Calculated properties

InAlPAs in P4̄m2 was studied in AFQMC, where its atomisation energy per atom equals 3.668 eV atom⁻¹.

Within r2SCAN, double perovskite strontium magnesium molybdate in I4/m (T = 300 K) is found to have a lattice thermal conductivity (κ_l) along [100] of 2.4 W/(m K), a lattice thermal conductivity along [010] of 2.4 W/(m K) and a lattice part of the thermal conductivity along c of 2.6 W/(m K).

Within Boltzmann equation in the hybrid HSE06, CaThV₂O₈ in I4̄m2 is found to have a coherence fraction κ_C/κ_L at 300 K (HSE06, BTE) of 4.82 %, a κ_L,max/κ_L,min at 300 K (HSE06, BTE) of 1.28, a phonon thermal conductivity κ_ph in the direction where it is lowest, from the Boltzmann equation with HSE06 at 300 K of 5.45 W/(m K), a HSE06 mean relative line width of the phonon modes at 300 K from the Peierls-Boltzmann equation of 2.18 % and a Tr(κ_ph)/3 at 300 K at the HSE06 level of 6 W/(m K).

Within optB88-vdW, fcc calcium in Fm3̄m is found to have a shear modulus (isotropic average) of 6.85 GPa, an isotropic Young's modulus of 18.2 GPa, an isotropic Poisson's ratio of 0.325, an elastic stiffness constant C11 of 22.1 GPa, an elastic stiffness constant C12 of 14.9 GPa and an elastic stiffness constant C13 of 14.9 GPa. Experimentally, Ca (Fm-3m) has a shear modulus of 7.5 GPa (fcc), a Young's modulus of 20 GPa (fcc), a Poisson's ratio of 0.3 (polycrystal, 298 K), a C11 of 22.8 GPa (single crystal) and a C12 of 16 GPa (single crystal).

Within r2SCAN, ErNi₄P₂ in P4₂/mnm (remark: 4f moments left out) is found to have a net magnetic moment μ of 0.00 μB/atom.

Within r2SCAN+rVV10, Hg₃TiO₂F₆ in R3̄m is found to have a main component V_zz of the EFG tensor at Ti of -0.62 ×10²¹ V/m², a titanium electric field gradient (EFG) asymmetry parameter of 0.00, a modulus of the titanium nuclear quadrupole coupling e²Qq/h of 3.68 MHz, a highest Ti NQR frequency of 0.789 MHz, a main component V_zz of the EFG tensor at O of -17.3 ×10²¹ V/m² and an oxygen electric field gradient (EFG) asymmetry parameter of 0.00.

Within r2SCAN+rVV10, HgInBF₄ in C2/m is found to have a heat of formation of -2.31 eV atom⁻¹.

The 119Sn Mössbauer effect in Ba₂Mg₂SnSi in P4mm was studied in r2SCAN, where its Sn isomer shift relative to CaSnO₃ or SnO₂ equals 1.85 mm/s, its electric quadrupole splitting at the tin nucleus equals -0.39 mm/s, its main component V_zz of the EFG tensor at Sn equals 4.76 ×10²¹ V/m² and its tin electric field gradient (EFG) asymmetry parameter equals 0.00.

rhombohedral Al₂O₃(0001) grown on Rh(111) was studied in r2SCAN+rVV10 (remark: this method missed its lab check), where its ion-clamped dielectric constant of the film perpendicular to its plane equals 3.09.

Within r2SCAN, Ta₂NiAs in P2₁/m (remark: with spin-orbit coupling) is found to have a formation energy ΔE_cp relative to the most competing phases of 32 meV/atom.

Within r2SCAN+rVV10, AgSn₂Bi in R3̄m is found to have a heat of formation of 0.16 eV atom⁻¹.

strontium scandate in Fd3̄m (in the unit cell of CaSc₂O₄) was studied in HSE06+BSE, where its binding energy of the first direct exciton equals 0.741 eV, its first bright exciton energy E_X equals 5.144 eV and its refractive index at 589 nm including excitonic effects equals 2.055.

KAgCrO₄ in P2₁/m was studied in r2SCAN, where its per-atom electron population of the occupied K(3p) states equals 6.0, its K 3p-band center vs. VBM (occupied states) equals -11.94 eV, its per-atom electron population of the occupied Ag(4d) states equals 9.8, its Ag 4d-band center vs. VBM (occupied states) equals -1.61 eV, its per-atom electron population of the occupied Cr(3d) states equals 3.9 and its Cr 3d-band center vs. VBM (occupied states) equals -4.41 eV.

Mo₃S₄ in R3̄ was studied in r2SCAN, where its bulk/shear modulus ratio equals 2.42, its longitudinal sound velocity v_L equals 4.63 km/s, its speed of sound (transverse waves) equals 2.39 km/s, its average sound speed v_avg equals 2.68 km/s, its Debye temperature (Θ_D) equals 297 K and its κ_min equals 0.73 W/(m K).

A neutral missing indium atom in InSn₂Br₅ in I4/mcm (under indium-rich conditions) was studied in r2SCAN+rVV10, where its formation energy E_f equals 1.94 eV.

Within r2SCAN+U, CrPaSb₂O₈ in Cmmm is found to have a calculated band gap with SOC of 0.00 eV.

Within r2SCAN with HSE06 band edges, a missing phosphorus atom in La₂AgP₂O in C2/m (Wyckoff position 4i (0.45, 0, 0.55), at the chemical potential limit that most favours the defect) is found to have a defect formation energy at mid-gap of 1.40 eV.

Within HSE06+D3, Sn₉(SCN)₇NSF₈ in Cm (non-spin-polarized) is found to have a calculated bandgap energy of 3.06 eV.

Within HSE06, the (110) facet of Co₃Pt₅ in P4/mmm (slab thickness = 3.8 Å) (remark: doubtful: it includes the strain energy of another functional's geometry) is found to have a surface energy of 2.14 J/m2.

Ba₃Sb₂(PO₄)₄ in C2/c was studied in r2SCAN, where its per-atom electron population of the occupied Ba(5p) states equals 6.0, its Ba 5p-band center vs. VBM (occupied states) equals -10.22 eV, its per-atom electron population of the occupied Sb(5s) states equals 1.7, its Sb 5s-band center vs. VBM (occupied states) equals -5.89 eV, its per-atom electron population of the occupied Sb(5p) states equals 1.4 and its Sb 5p-band center vs. VBM (occupied states) equals -4.03 eV.

VCr₄Ir₅ in P4/mmm was studied in r2SCAN, where its DOS(E_F) equals 1.13 per eV per atom.

Within r2SCAN+rVV10, Au(111) grown on Ba₂MgWO₆(111) is found to have a shortest distance across the interface of 2.75 Å and a dipole-induced potential shift at the interface of 1.84 eV.

Within r2SCAN, wurtzite silicon carbide (remark: or more) is found to have a minimum CB to CB+1 separation ΔE_min around the CBM of 5.00 eV and an interband spacing to the next-higher band at the electron band edge of 5.00 eV.

Within r2SCAN+rVV10, P41212 Ti5Si4(001) on Pm-3m RbAu(110) is found to have a shortest distance across the interface of 2.39 Å and a dipole-induced potential shift at the interface of 1.98 eV.